At the a constant relaxation time in r²SCAN with spin-orbit coupling level, monoclinic CsCuPSe2Te [P2_1/c] (temperature: 300, doping: 20) shows a Seebeck coefficient at room temperature and an electron concentration of 10²⁰ cm⁻³ in the constant relaxation time approximation of -166 μV/K and a Seebeck coefficient at room temperature and a hole concentration of 10²⁰ cm⁻³ in the constant relaxation time approximation of 176 μV/K.